Simulation summary

Task: estimate the PBE result for NaB2F7 in C2.
Answer: bulk modulus 5 GPa

Task: estimate the SevenNet-l3i5 (machine-learned potential) result for HfTiTa<sub>4</sub>Nb<sub>2</sub>C<sub>8</sub> in P-1.
Answer: bulk modulus 294 GPa